{"formula": "CrAl3", "sg": "Pm-3m", "case": "element: Al", "xc": "r2SCAN, with a core hole", "average Al 2p3/2 binding energy (core-hole method) [eV]": 72.58, "maximum Al 2p3/2 BE difference between sites [eV]": 0.00}